Hf4Ni15Ga [P4/mmm]
functional: r2SCAN
states at Fermi level with spin-orbit coupling: 0.24 per eV per atom

tetragonal Hf2Si [I4/mcm, tetragonal]
functional: r2SCAN
bulk modulus: 148 GPa